DFT results

Q: What does r2SCAN meta-GGA give for HfRuIrIn (F-43m)?
A: The energy below which phonons contribute half of the electrical resistivity at 77 K is 15 meV.

Task: estimate the r2SCAN meta-GGA result for LaRhSi2 (Cmcm).
Answer: energy below which phonons contribute half of the electrical resistivity at 77 K 11 meV